First-principles data

Task: estimate the DFT-r2SCAN result for Y2Rh5InSi2 [#127].
Answer: average Bader charge of Y 1.75 e, average Bader charge of Rh -1.00 e, average Bader charge of In 0.39 e and average Bader charge of Si 0.56 e

Task: estimate the DFT-r2SCAN result for HfCuGa [#186].
Answer: interband ε_2 at 3 eV 13 and interband ε_2 at 5 eV 12

Q: What does Boltzmann equation in r²SCAN give for ZnMoN2 [#194]?
A: The fractional contribution of intermode tunnelling to κ_ph at T = 300 K from the phonon Boltzmann equation in r2SCAN is 1.42 %, the ratio of κ_L in the most conductive direction to that in the least conductive at 300 K (Boltzmann transport, r²SCAN) is 3.06, the lattice contribution to the thermal conductivity along the least conducting axis at 300 K, calculated by solving the BTE with the r²SCAN functional is 5.99 W/mK, the mean fractional phonon linewidth at T = 300 K from r²SCAN Boltzmann transport calculations is 1.35 %, the orientation-averaged phonon thermal conductivity at 300 K from r²SCAN Boltzmann transport calculations is 14.20 W/mK and the r2SCAN orientationally averaged lattice thermal conductivity κ_lat for 50 nm grains at 300 K is 10.4 W/mK.

Q: What does r²SCAN+rVV10 give for Ba3InP3 [#62]?
A: The ratio of bulk modulus to shear modulus is 1.73, the speed of sound (longitudinal) is 3.75 km s⁻¹, the shear sound velocity is 2.14 km s⁻¹, the average sound velocity is 2.38 km s⁻¹, the Debye temperature (Θ_D) is 225 K and the glass limit of κ_lat is 0.45 W/mK.